Simulation summary

Formula	Symmetry	Functional	Result
PtMn4O5	P2/m	PBE+U	cell volume 266.4 Å³; number of atoms in the cell 20
Pd2Sb3Se	P-3m1	r²SCAN+rVV10	cell volume 268.8 Å³; number of atoms in the cell 12; volume per atom 22.40 Å³